In3Ga4As7 (P1), neutral Ga vacancy (site 4 of 4), 28-atom cell
functional: N12
calculated energy gap between occupied and unoccupied states: 0.000 eV

HgIn4P4S (R3m), substitutional lanthanum on the mercury site (La(Hg))
functional: HSE06
charge-state transition level (0/+) referenced to the VBM: 1.17 eV
charge-state transition level (0/+) under the CBM: 0.00 eV

Ba2Zn2As3 (C2/m)
functional: r2SCAN+rVV10
linear pressure coefficient of Eg: -8.9 meV/GPa
calculated hydrostatic deformation potential of the gap (dE_g/dlnV): 0.45 eV
calculated logarithmic volume derivative of the minimum direct bandgap: 0.10 eV
bulk modulus: 50.8 GPa

CsMnInBr4 (P21/m)
functional: r2SCAN+U+rVV10
effective mass of electrons: 0.91 m0